Simulation summary

Calculations on F-43m LiAlSi(110) on Pn-3m Cu2O(110) with r2SCAN+rVV10 yield a d_min (film–substrate) of 1.82 Å.

With r2SCAN+rVV10, we obtain for ZrC(100)/PrOCl(001) a d_min (film–substrate) of 3.01 Å and an interfacial dipole energy of 0.32 eV.

Calculations on Co2B(110)/hexagonal CdS(10-10) with r2SCAN+rVV10 yield a d_min (film–substrate) of 2.22 Å and an interfacial dipole energy of 0.09 eV.

Calculations on NbP(001)/CuTe(001) with r2SCAN+rVV10 yield a d_min (film–substrate) of 2.79 Å.